Simulation summary

## ScHf8TiN12 [Cm]
DFT (r2SCAN) results
conventional cell volume: 515.2 Å³
number of formula units Z: 2

## PtCo3Si8 [Cmmm]
DFT-PBEsol results
conventional cell volume: 317.9 Å³
number of atoms in the cell: 24
volume per atom: 13.24 Å³

## Nb3TiC4 [Cmmm]
vdW-DF3-opt1 results
conventional cell volume: 173.6 Å³
number of formula units Z: 2
volume per atom: 10.85 Å³

## Sn3SeTe2 [P-3m1]
optPBE-vdW results
conventional cell volume (Z = 1): 191.0 Å³
volume per atom: 31.83 Å³

## LuIn3 [Pm-3m]
DFT-PBEsol results
conventional cell volume (Z = 1): 92.51 Å³

## C11H12N4O [C2/c]
r²SCAN+rVV10 results
conventional cell volume: 982.2 Å³
number of formula units Z: 4

## CaC2-type barium carbide
optB86b-vdW results
conventional cell volume: 135.2 Å³
number of formula units Z: 2

## cesium azide [R-3m]
DFT-PBEsol results
conventional cell volume (hexagonal axes): 321.8 Å³
number of formula units Z: 3

## MoW [Cmmm]
DFT (r2SCAN) results
conventional cell volume: 63.38 Å³
number of formula units Z: 2

## Ca3PdPt8 [R3m]
DFT (r2SCAN) results
conventional cell volume (hexagonal axes, Z = 3): 650.5 Å³

## Sc3BAlN5 [Cm]
PET-OMAD-S (machine-learned potential) results
conventional cell volume: 206.2 Å³
number of atoms in the cell: 20

## strontium hafnate [Pnma]
DFT-PBE results
conventional cell volume: 279.2 Å³
number of atoms in the cell: 20
volume per atom: 13.96 Å³

## BeAlB [F-43m]
r²SCAN+rVV10 results
conventional cell volume: 121.0 Å³
number of formula units Z: 4
volume per atom: 10.08 Å³

## Zn2SeTe [P-4m2]
PBE+D3(BJ) results
conventional cell volume: 101.1 Å³
number of formula units Z: 1

## TaVSiGe [Pmm2]
SevenNet-l3i5 (machine-learned potential) results
remark: doubtful: it relaxed to a cell whose proportions differ from the given one's by over 8%
conventional cell volume: 124.5 Å³
number of atoms in the cell: 8

## copper(II) chloride [P21/c]
GFN1-xTB (tight binding) results
remark: doubtful: it relaxed to a cell whose proportions differ from the given one's by over 8%
conventional cell volume (Z = 2): 117.3 Å³

## RbLiBr2 [Cmcm]
r²SCAN+rVV10 results
conventional cell volume: 490.4 Å³
number of formula units Z: 4
volume per atom: 30.65 Å³

## Ba3HfTi2O9 [P-3m1]
r²SCAN+D3(BJ)-ATM results
conventional cell volume (15 atoms): 198.5 Å³

## phosphorus triiodide [P63]
DFT (LDA) results
conventional cell volume (8 atoms): 258.4 Å³

## SnSi2 [P3m1]
BLYP results
conventional cell volume: 163.6 Å³
number of formula units Z: 2
volume per atom: 27.26 Å³

## SrAl2GaSi [I4mm]
hybrid DFT (HSE06) results
conventional cell volume (10 atoms): 205.6 Å³

## SrGeO3 [R-3]
DFT (r2SCAN) results
conventional cell volume (hexagonal axes, Z = 6): 382.8 Å³

## CaAg5Sn2 [Immm]
DFT (r2SCAN) results
conventional cell volume (16 atoms): 355.0 Å³
volume per atom: 22.19 Å³

## CdAg [I41/amd]
HSE12s results
conventional cell volume: 154.5 Å³
number of atoms in the cell: 8